{"formula": "tetragonal Ca₄NbO₃₂V₈Zr₃", "sg": "I4̄2m, #121", "xc": "r2SCAN", "magnetic moment [μB/formula unit]": 0.00}
{"formula": "orthorhombic Li₂N₂Ti", "sg": "Ibam, #72", "xc": "HSE06", "magnetic moment [μB/formula unit]": 0.00}